{"formula": "monoclinic PtAu2CrO6", "sg": "No. 7", "xc": "r2SCAN+U", "volume [Å³/atom]": 12.3}
{"formula": "trigonal Nb6CN5", "sg": "No. 162", "xc": "PET-MAD-S 1.6 (machine-learned potential)", "volume [Å³/atom]": 10.8}
{"formula": "monoclinic Ca3Mo2O7", "sg": "No. 9", "xc": "r2SCAN+U", "volume [Å³/atom]": 12.7}
{"formula": "cubic ZrPd2Zn", "sg": "No. 225", "xc": "r2SCAN meta-GGA", "volume [Å³/atom]": 16.3}
{"formula": "orthorhombic Mg2Ag3In", "sg": "No. 65", "xc": "r2SCAN meta-GGA", "volume [Å³/atom]": 18.5}
{"formula": "GdPdZn2Al", "sg": "Imm2", "xc": "r2SCAN meta-GGA", "volume [Å³/atom]": 18.4}
{"formula": "hexagonal In2TeSe", "sg": "No. 187", "xc": "HSEsol", "volume [Å³/atom]": 32.2}
{"formula": "cubic CrCu3", "sg": "No. 221", "xc": "WC", "remark": "not the ground state", "volume [Å³/atom]": 12.3}